As measured, O3Y2 (Ia-3) has a formation enthalpy of -1905.3 kJ/mol, or -3.9494 eV/atom (298 K).
Task: estimate the r2SCAN+D4 result for bixbyite O3Y2.
Answer: energy of formation -3.92 eV/atom

Task: estimate the r2SCAN meta-GGA result for SbSeO in I4/mmm.
Answer: energy of formation -0.66 eV/atom

Task: estimate the r2SCAN+rVV10 result for InMgPdSb3 in P3m1, trigonal.
Answer: energy of formation -0.32 eV/atom

Task: estimate the r2SCAN meta-GGA result for Ba2LaNbO6 in Pn-3, cubic.
Answer: energy of formation -3.28 eV/atom

Task: estimate the HSE06 hybrid DFT result for ordered Sn0.5Si0.5O2 in R3m, rhombohedral.
Answer: energy of formation -2.12 eV/atom

Task: estimate the r2SCAN+rVV10 result for AuBa4Se3 in Pmmm, orthorhombic.
Answer: energy of formation -1.90 eV/atom

Q: What does rVV10 give for mullite-type Bi2Ga4O9?
A: The energy of formation is -1.76 eV/atom.

Task: estimate the r2SCAN+U result for Cs2CuO12Pu3 in P-1, triclinic.
Answer: energy of formation -2.20 eV/atom